Computed values

Ti$_{5}$Si$_{3}$/AlGaN$_{2}$(0001) stack by r2SCAN with HSE06 band edges (remark: this method failed its lab check) → electron injection barrier 0.54 eV, hole injection barrier 3.65 eV
Ta$_{2}$Se/ML PtSe$_{2}$ contact by r2SCAN+rVV10 with HSE06 band edges (remark: this method failed a lab check: a barrier's change between two contacts, against spectra) → electron injection barrier 0.407 eV, hole injection barrier 1.33 eV
Fm-3m ScS(100) on F-43m SiC(110) by r2SCAN+rVV10 with HSE06 band edges (remark: this method failed a lab check: a barrier's change between two metals on one substrate) → electron injection barrier 1.13 eV, hole injection barrier 1.10 eV
Sn on GaAs(110) by r2SCAN with HSE06 band edges (remark: this method failed a lab check: a barrier's change between two contacts on one III–V crystal; this method failed a lab check: a barrier's change between two nitrides or other such compounds on Si or Ge) → electron injection barrier 0.68 eV, hole injection barrier 0.54 eV [experiment: Sn on GaAs: Schottky barrier for electrons 0.82 eV (single crystal, (110) face, n-type, clean surface, C/V)]
I4/mcm Mo5Ge3(101) on P42/mnm ZnF2(101) by r2SCAN+rVV10 with HSE06 band edges (remark: this method failed a lab check: a barrier's change between two metals on one substrate) → electron injection barrier 1.44 eV, hole injection barrier 4.71 eV
C2/m Ni3Sn4(001) on P-4m2 Si3Ge(110) [diamond structure (100)] by r2SCAN+rVV10 with HSE06 band edges (remark: this method failed a lab check: a barrier's change between two metals on one substrate) → electron injection barrier 0.55 eV, hole injection barrier 0.28 eV
amorphous Ca0.5P0.5O1.5N0.17 on Ge by r2SCAN with hybrid band edges (remark: a learned potential made the glass; this method failed its lab check) → conduction band offset (CBO, the insulator relative to the semiconductor) 4.01 eV, valence band offset (VBO, barrier for holes) 3.037 eV
TiIr$_{3}$(110)/LaRhO$_{3}$(100) stack by r2SCAN+rVV10 with HSE06 band edges (remark: this method failed a lab check: a barrier's change between two metals on one substrate) → electron injection barrier 1.14 eV, hole injection barrier 1.00 eV